First-principles data

Co₃C₂ (cobalt carbide) (P3̄m1)
functional: DFT-r2SCAN
ΔH_f: 0.31 eV/atom

MgMn2Zn (Fm-3m)
functional: DFT-r2SCAN
ΔH_f: 0.00 eV/atom